Calculated properties

strained cells' levels (r2SCAN, without spin-orbit coupling) gives full-Heusler AlTaFe₂ (temperature: 300, bands: hse06, carriers: electrons, doping: 19) an electrons' deformation potential of 1.7 eV.

strained cells' levels (r2SCAN, without spin-orbit coupling) predicts that Zn₂MgN₂ (space group P-3m1) has an electrons' deformation potential of 3.8 eV.

strained cells' levels (r2SCAN, without spin-orbit coupling) predicts that CdCu₂SiTe₄ (space group I-4) (temperature: 600, bands: hse06, carriers: electrons, doping: 19) has an electrons' deformation potential of 3.8 eV.